r²SCAN run on Sr3CaZn (C2/m) finished: first-neighbor distance r(Zn–Zn) = 2.54 Å, shortest Sr–Zn distance = 3.25 Å, first-neighbor distance r(Ca–Ca) = 3.95 Å, shortest Sr–Ca distance = 4.05 Å
r2SCAN+rVV10 run on C5H9NO6P2S (P-1) finished: shortest H–O distance = 1.00 Å, shortest H–N distance = 1.05 Å, shortest C–H distance = 1.08 Å, shortest C–N distance = 1.33 Å, shortest P–O distance = 1.49 Å, shortest C–S distance = 1.70 Å
r2SCAN+rVV10 run on C₂H₄N₄S (#14) finished: shortest H–N distance = 1.01 Å, shortest C–N distance = 1.32 Å, shortest N–S distance = 1.67 Å
r²SCAN run on BaRh₅Sb₃ (#63) finished: shortest Rh–Sb distance = 2.53 Å, shortest Ba–Sb distance = 3.53 Å
r2SCAN+rVV10 run on KNa₅Br₆ (#12) finished: shortest Na–Br distance = 2.87 Å, shortest K–Br distance = 3.14 Å
r²SCAN run on perovskite BiInO₃ (#33) finished: shortest In–O distance = 2.14 Å, shortest Bi–O distance = 2.19 Å
r²SCAN run on FeNb3Se6 (P6322) finished: shortest Fe–Se distance = 2.56 Å, shortest Nb–Se distance = 2.60 Å
r²SCAN run on CeYbS₃ (#63) finished: shortest Yb–S distance = 2.64 Å, shortest Ce–S distance = 2.76 Å
r²SCAN run on Ni₂PtB (#63) finished: shortest Ni–B distance = 2.02 Å, shortest Pt–B distance = 2.21 Å
r2SCAN+U+rVV10 run on CoTeO4 (P2/m) finished: shortest Te–O distance = 1.88 Å, shortest Co–O distance = 2.04 Å
r²SCAN run on Cr₂Rh₉Pd (#123) finished: shortest Cr–Rh distance = 2.64 Å, first-neighbor distance r(Rh–Rh) = 2.66 Å, shortest Rh–Pd distance = 2.68 Å
r²SCAN run on Hf₂RuGe₂ (#127) finished: shortest Ru–Ge distance = 2.49 Å, shortest Hf–Ge distance = 2.69 Å
r²SCAN run on YVRh2Bi2 (Pmn21) finished: shortest V–Rh distance = 2.34 Å, shortest Rh–Bi distance = 2.64 Å, shortest Y–Rh distance = 2.87 Å
r²SCAN run on Zr₃Rh₂Pd (#65) finished: shortest Zr–Rh distance = 2.80 Å, shortest Zr–Pd distance = 2.86 Å
r²SCAN run on TlCdAlF₆ (#74) finished: shortest Al–F distance = 1.80 Å, shortest Cd–F distance = 2.17 Å, shortest Tl–F distance = 2.83 Å
r²SCAN run on BaTiPoO₆ (#163) finished: shortest Ti–O distance = 1.97 Å, shortest Po–O distance = 2.05 Å, shortest Ba–O distance = 2.73 Å
r2SCAN+U run on Mg₃₀ZnFeO₃₂ (#123) finished: shortest Mg–O distance = 2.05 Å, shortest Fe–O distance = 2.13 Å, shortest Zn–O distance = 2.13 Å
r²SCAN run on MoRh₄Pt₂ (#1) finished: shortest Mo–Rh distance = 2.61 Å, first-neighbor distance r(Rh–Rh) = 2.62 Å, shortest Rh–Pt distance = 2.65 Å
r2SCAN+U run on Ti(SO3)2 (P21/c) finished: shortest S–O distance = 1.52 Å, shortest Ti–O distance = 1.92 Å
r²SCAN run on Ca10Pt7Si3 (P63/mcm) finished: shortest Pt–Si distance = 2.37 Å, shortest Ca–Pt distance = 2.92 Å, shortest Ca–Si distance = 3.11 Å
r2SCAN+U+rVV10 run on RbCu₂HfCl₈ (#2) finished: shortest Cu–Cl distance = 2.22 Å, shortest Hf–Cl distance = 2.40 Å, shortest Rb–Cl distance = 3.24 Å
r²SCAN run on LiLa₂Rh₄P₃ (#115) finished: shortest Rh–P distance = 2.34 Å, shortest Li–Rh distance = 2.44 Å, shortest La–Rh distance = 3.08 Å
r²SCAN run on Ti₅Ta₅Mo₂ (#12) finished: shortest Ta–Mo distance = 2.69 Å, shortest Ti–Mo distance = 2.74 Å, shortest Ti–Ta distance = 2.77 Å, first-neighbor distance r(Ta–Ta) = 2.81 Å
r²SCAN run on MgNiIrGa (#216) finished: shortest Mg–Ir distance = 2.59 Å, shortest Mg–Ni distance = 2.59 Å, shortest Ni–Ga distance = 2.59 Å
r2SCAN+rVV10 run on Ba₂CdZnO₂Te₂ (#156) finished: shortest Zn–O distance = 1.89 Å, shortest Cd–O distance = 2.12 Å, shortest Ba–O distance = 2.60 Å, shortest Zn–Te distance = 2.72 Å, shortest Cd–Te distance = 2.80 Å
r²SCAN run on Ag₃Se₂ (#12) finished: shortest Ag–Se distance = 2.65 Å
r2SCAN+U run on BaYb2CoO5 (Pnma) finished: shortest Co–O distance = 1.99 Å, shortest Yb–O distance = 2.26 Å, shortest Ba–O distance = 2.67 Å
r²SCAN run on K2MoO3(SeO3) (P21/c) finished: shortest Se–O distance = 1.66 Å, shortest Mo–O distance = 1.74 Å, shortest K–O distance = 2.68 Å
r2SCAN+rVV10 run on NaAl₂Br₈ (#12) finished: shortest Al–Br distance = 2.30 Å, shortest Na–Br distance = 2.92 Å
r²SCAN run on ZrAg₅ (#12) finished: first-neighbor distance r(Ag–Ag) = 2.87 Å, shortest Zr–Ag distance = 2.92 Å
r2SCAN+rVV10 run on C₁₆H₁₅BrN₂OS₂ (#2) finished: shortest C–Br distance = 1.91 Å
r²SCAN run on Na₄Mn₃CrS₈ (#12) finished: shortest Mn–S distance = 2.35 Å, shortest Cr–S distance = 2.42 Å, shortest Na–S distance = 2.79 Å